Simulation summary

ThFeCo4Si3 (space group P4/mmm) by r²SCAN => magnetic moment 0.00 μB per formula unit
PaCo2Zn (space group P63/mmc) by r²SCAN => magnetic moment 0.00 μB per formula unit
Be$_2$EuRb$_2$F$_8$ (space group R-3m, #166) by PBE+U (remark: another spin order may be lower) => magnetic moment 6.99 μB per formula unit
Nb$_3$VO$_{22}$S$_4$ (space group P2, #3) by r2SCAN+rVV10 => magnetic moment 0.00 μB per formula unit
Fe$_2$P (diiron phosphide) (space group P-62m, #189) by optB88-vdW => magnetic moment 2.9 μB per formula unit
CoO(OH) (cobalt oxide hydroxide) (space group Cm, #8) by r2SCAN+U => magnetic moment 0.00 μB per formula unit
C1b PtMnSb by PBE => magnetic moment 4.04 μB per formula unit
ilmenite-type lithium niobate by HSE06 => magnetic moment 0.00 μB per formula unit
SnTl$_2$O$_3$ (space group Pnma, #62) by r2SCANh => magnetic moment 0.00 μB per formula unit
AlInEuGe$_2$ (space group P3m1, #156) by WC (remark: another spin order may be lower) => magnetic moment 6.90 μB per formula unit
Pd23SnSb12Te12 (space group R3) by r²SCAN => magnetic moment 0.00 μB per formula unit
VTa$_2$O$_6$ (space group P4$_2$/mnm, #136) by r²SCAN => magnetic moment 0.00 μB per formula unit
Ta$_2$Hf$_3$Si$_3$N (space group P6$_3$/mcm, #193) by r²SCAN => magnetic moment 0.00 μB per formula unit
Ga$_3$TiHf$_4$ (space group I4/mcm, #140) by PBE => magnetic moment 0.00 μB per formula unit
SrEuS$_2$ (space group P4/mmm, #123) by PBE => magnetic moment 6.99 μB per formula unit
Be$_2$ZrC$_2$ (space group P-3m1, #164) by r2SCAN+rVV10 => magnetic moment 0.00 μB per formula unit
Mn$_3$SiO$_8$ (space group Immm, #71) by r2SCAN+U => magnetic moment 0.00 μB per formula unit
Zn2ZrGeN4 (space group P21/c) by r²SCAN => magnetic moment 0.00 μB per formula unit
Ir$_4$RuMn (space group P2/m, #10) by PBEsol+SOC (remark: another spin order may be lower) => magnetic moment 1.61 μB per formula unit
AlMn$_2$VO$_6$ (space group R3, #146) by r²SCAN (remark: not the ground state) => magnetic moment 10.0 μB per formula unit
Cd$_2$Gd (space group P6/mmm, #191) by PBEsol => magnetic moment 7.45 μB per formula unit
chalcopyrite CuAlS2 (space group I-42d) by r2SCAN+rVV10 => magnetic moment 0.00 μB per formula unit
HfTe$_4$ (space group P4/mcc, #124) by r2SCAN+rVV10 => magnetic moment 0.00 μB per formula unit
LiC$_3$I (space group P-3, #147) by r2SCAN+rVV10 => magnetic moment 0.00 μB per formula unit